DFT results

At the r²SCANh level, NaLiAl2S4 (space group Pc) shows a calculated band gap of 5.08 eV.
According to rev-vdW-DF2, a sheet of ZnGeCl6 (space group C2) (1 layer) has a cleavage energy of 0.20 J/m².
According to DFT-PBEsol, Li2CuSb (space group F-43m) (remark: without LO-TO splitting) has a top optical phonon of 367 cm⁻¹.
At the the Bethe-Salpeter equation (on r²SCAN's bands) level, VSbO4 (space group C2/c) (gap: G0W0) shows a binding energy of the lowest singlet exciton by the Bethe-Salpeter equation of 0.365 eV, a height of the first bright exciton above the lowest singlet of 0.000 meV, a separation of the lowest singlet from the first that isn't dark of 0.000 meV, a total oscillator strength of the first bright exciton of 2.16 per nm³, a best-polarised oscillator strength of the first bright exciton of 6.5 per nm³ and a height of the lowest singlet exciton above the lowest triplet of 130.0 meV.